- NbNiPt<sub>14</sub> (P4/mmm): DFT-r2SCAN energy above the ground-state hull 37 meV atom⁻¹, cohesive energy E<sub>c</sub> 5.89 eV/atom, DOS(E<sub>F</sub>) 1.12 per eV per atom, γ<sub>band</sub> 42.4 mJ/(mol K²), density ρ 19.74 g/cm3, formation energy E<sub>f</sub> calculated with spin–orbit coupling (SOC) -0.210 eV/atom
- Fr3KHg2F9 (P-3m1): DFT-r2SCAN energy above the ground-state hull 9 meV atom⁻¹, DOS(E<sub>F</sub>) 0.20 per eV per atom, γ<sub>band</sub> 7.2 mJ/(mol K²), density ρ 6.95 g/cm3, formation energy E<sub>f</sub> calculated with spin–orbit coupling (SOC) -2.282 eV/atom
- Sc<sub>3</sub>InS (Pnma): DFT-r2SCAN energy above the ground-state hull 7 meV atom⁻¹, cohesive energy E<sub>c</sub> 4.62 eV/atom, DOS(E<sub>F</sub>) 0.62 per eV per atom, γ<sub>band</sub> 7.30 mJ/(mol K²), density ρ 4.40 g/cm3
- BaCu<sub>2</sub>Au<sub>3</sub> (P6/mmm): DFT-r2SCAN energy above the ground-state hull 75 meV atom⁻¹, cohesive energy E<sub>c</sub> 3.71 eV/atom, DOS(E<sub>F</sub>) 0.44 per eV per atom, γ<sub>band</sub> 6.24 mJ/(mol K²), density ρ 11.83 g/cm3, formation energy E<sub>f</sub> calculated with spin–orbit coupling (SOC) -0.372 eV/atom
- La<sub>2</sub>Be<sub>2</sub>GeSi (P6<sub>3</sub>mc): PBEsol, quasi-harmonic to first order, at constant pressure, with the electrons' part, if any heat capacity at constant pressure at 300 K by PBEsol 135.0 J/(mol K)
- V2C (R-3m): PBEsol+DMFT γ<sub>el</sub> 8.355 mJ/(mol K²) [measured: VC0.5 (alloy, orthorhombic, Pbcn): Sommerfeld coefficient = 2.27 mJ/(mol K²)]
- Hf<sub>4</sub>C<sub>3</sub>O (Cmmm): DFT-r2SCAN energy above the ground-state hull 27 meV atom⁻¹, cohesive energy E<sub>c</sub> 7.93 eV/atom, DOS(E<sub>F</sub>) 0.20 per eV per atom, γ<sub>band</sub> 3.76 mJ/(mol K²), density ρ 12.92 g/cm3, formation energy E<sub>f</sub> calculated with spin–orbit coupling (SOC) -1.539 eV/atom
- Zr<sub>3</sub>Nb<sub>3</sub>N<sub>4</sub> (R32): PBEsol+DMFT γ<sub>el</sub> 17.58 mJ/(mol K²)
- YRuGa (P-6m2): PBEsol+DMFT γ<sub>el</sub> 5.055 mJ/(mol K²)
- Nb<sub>3</sub>Co<sub>5</sub>B<sub>2</sub> (P4/mbm): DFT-r2SCAN energy above the ground-state hull 56 meV atom⁻¹, cohesive energy E<sub>c</sub> 5.84 eV/atom, DOS(E<sub>F</sub>) 0.57 per eV per atom, γ<sub>band</sub> 13.3 mJ/(mol K²), density ρ 8.54 g/cm3
- YNi<sub>2</sub>P<sub>2</sub> (Fddd): PBEsol+DMFT γ<sub>el</sub> 4.550 mJ/(mol K²)
- Na<sub>2</sub>MnTi<sub>2</sub>Te<sub>6</sub> (C2/m): r²SCAN+rVV10 energy above the ground-state hull 46 meV atom⁻¹, cohesive energy E<sub>c</sub> 3.61 eV/atom, DOS(E<sub>F</sub>) 0.18 per eV per atom, γ<sub>band</sub> 4.6 mJ/(mol K²), density ρ 5.13 g/cm3, formation energy E<sub>f</sub> calculated with spin–orbit coupling (SOC) -0.825 eV/atom
- Hf<sub>2</sub>ZrC<sub>3</sub> (P-3m1): DFT-r2SCAN energy above the ground-state hull 3 meV atom⁻¹, cohesive energy E<sub>c</sub> 7.93 eV/atom, DOS(E<sub>F</sub>) 0.12 per eV per atom, γ<sub>band</sub> 1.74 mJ/(mol K²), density ρ 10.56 g/cm3, formation energy E<sub>f</sub> calculated with spin–orbit coupling (SOC) -1.056 eV/atom
- YAgGa (C2/m): r²SCAN, harmonic, at constant volume harmonic vibrational heat capacity at 298 K calculated with r2SCAN 72.3 J/(mol K)
- La<sub>4</sub>Rh<sub>2</sub>Ag<sub>5</sub> (P2/m): DFT-r2SCAN energy above the ground-state hull 48 meV atom⁻¹, cohesive energy E<sub>c</sub> 4.15 eV/atom, DOS(E<sub>F</sub>) 0.47 per eV per atom, γ<sub>band</sub> 12.3 mJ/(mol K²), density ρ 8.01 g/cm3
- Mo2RuAl3 (P63/mmc), on the lattice of Nb2RuAl3: PBEsol+DMFT γ<sub>el</sub> 12.672 mJ/(mol K²)
- CsRb3Zn2F9 (P-3m1): DFT-r2SCAN energy above the ground-state hull 40 meV atom⁻¹, cohesive energy E<sub>c</sub> 3.57 eV/atom, DOS(E<sub>F</sub>) 0.29 per eV per atom, γ<sub>band</sub> 10.2 mJ/(mol K²), density ρ 4.23 g/cm3
- BaYCoMnO5 (Cm): r²SCAN+U heat capacity at 50 K and constant volume 35.1 J/(mol K), heat capacity at 100 K and constant volume 90.0 J/(mol K), heat capacity at 200 K and constant volume 160.2 J/(mol K), heat capacity at 298 K and constant volume 189.9 J/(mol K), heat capacity at 600 K and constant volume 215.1 J/(mol K), heat capacity at 1000 K and constant volume 220.5 J/(mol K)
- a-Co–Hf–Si–B (73 at.% Co, 6 at.% Hf, 5 at.% Si and 16 at.% B): DFT-r2SCAN (remark: a learned potential made the glass) S<sub>vib</sub>(300 K) 3.19 k_B per atom, zero-point vibrational energy (ZPVE) 46.4 meV atom⁻¹
- ScIr2O6 (P-31m): DFT-r2SCAN energy above the ground-state hull 110 meV atom⁻¹, cohesive energy E<sub>c</sub> 5.52 eV/atom, DOS(E<sub>F</sub>) 0.45 per eV per atom, γ<sub>band</sub> 9.63 mJ/(mol K²), density ρ 8.56 g/cm3, formation energy E<sub>f</sub> calculated with spin–orbit coupling (SOC) -1.626 eV/atom
- Mg<sub>3</sub>FeSi<sub>2</sub>O<sub>8</sub> (Pmc2<sub>1</sub>): r²SCAN+U phonon contribution to the entropy (T = 50 K) 6 J/(mol K), phonon contribution to the entropy (T = 100 K) 32 J/(mol K), phonon contribution to the entropy (T = 200 K) 118 J/(mol K), phonon contribution to the entropy (T = 298 K) 202 J/(mol K), phonon contribution to the entropy (T = 600 K) 396 J/(mol K), phonon contribution to the entropy (T = 1000 K) 561 J/(mol K)
- BaMg<sub>5</sub>Si<sub>3</sub> (Cmcm): DFT-r2SCAN heat capacity at 50 K and constant volume 48.6 J/(mol K), heat capacity at 100 K and constant volume 118.8 J/(mol K), heat capacity at 200 K and constant volume 184.5 J/(mol K), heat capacity at 298 K and constant volume 204.3 J/(mol K), heat capacity at 600 K and constant volume 219.6 J/(mol K), heat capacity at 1000 K and constant volume 222.3 J/(mol K)
- Ba<sub>5</sub>Zn<sub>2</sub> (C2/c): DFT-r2SCAN energy above the ground-state hull 41 meV atom⁻¹, cohesive energy E<sub>c</sub> 1.96 eV/atom, DOS(E<sub>F</sub>) 0.90 per eV per atom, γ<sub>band</sub> 14.84 mJ/(mol K²), density ρ 4.05 g/cm3
- W<sub>2</sub>Be<sub>17</sub> (R-3m): DFT-r2SCAN energy above the ground-state hull 26 meV atom⁻¹, cohesive energy E<sub>c</sub> 4.34 eV/atom, DOS(E<sub>F</sub>) 0.27 per eV per atom, γ<sub>band</sub> 12.2 mJ/(mol K²), density ρ 5.38 g/cm3, formation energy E<sub>f</sub> calculated with spin–orbit coupling (SOC) -0.099 eV/atom